Computed values

* GeTe3I2 (P-3m1): rev-vdW-DF2 theoretical density 5.60 g cm⁻³, signed distance to the hull of all other phases (positive above) 48 meV per atom
* ScBeCF (R-3m): GGA-PBEsol theoretical density 3.30 g cm⁻³
* CsCl-type CaHg: WC density of electronic states g(E) within roughly 0.2 eV on either side of the Fermi level 0.589 states/eV per atom, mean carrier speed at the Fermi energy 7.561 10⁵ m/s
* Ac2FeAlO6 (Cmmm): r2SCAN+U maximum atomic magnetic moment μ_max 3.91 μB, saturation magnetic polarisation J_s 0.00 T, energetic preference for ferromagnetism over the lowest-lying alternative ordering -170 meV per magnetic atom